Computed values

crystal	space group	method	result
Mg6Sc2Y	P6/mmm, no. 191	r2SCAN	average net Bader charge per Y atom 0.46 e; average net Bader charge per Sc atom 0.40 e
AlRhLu	Pnma, no. 62	r2SCAN	average net Bader charge per Lu atom 1.58 e; average net Bader charge per Rh atom -2.88 e; average net Bader charge per Al atom 1.31 e
Sn2ZnO5	Cmcm, no. 63	r2SCAN	average net Bader charge per Zn atom 1.39 e; average net Bader charge per Sn atom 2.58 e; average net Bader charge per O atom -1.31 e
HfNp2K3S6	C2/m, no. 12	r2SCAN+rVV10	average net Bader charge per K atom 0.79 e; average net Bader charge per Np atom 1.80 e; average net Bader charge per Hf atom 2.14 e; average net Bader charge per S atom -1.35 e
AgCsTeF6	P1, no. 1	r2SCAN	average net Bader charge per Cs atom 0.94 e; average net Bader charge per Ag atom 0.77 e; average net Bader charge per Te atom 2.76 e; average net Bader charge per F atom -0.74 e
Pd2RuSc3	P4/mmm, no. 123	r2SCAN	average net Bader charge per Sc atom 1.56 e; average net Bader charge per Ru atom -1.71 e; average net Bader charge per Pd atom -1.48 e
AlZn5Zr6	Immm, no. 71	r2SCAN	average net Bader charge per Zr atom 1.04 e; average net Bader charge per Zn atom -1.04 e; average net Bader charge per Al atom -1.05 e
InMnLaSe3	Pnma, no. 62	r2SCAN+rVV10	average net Bader charge per La atom 1.84 e; average net Bader charge per Mn atom 1.05 e; average net Bader charge per In atom 0.62 e; average net Bader charge per Se atom -1.17 e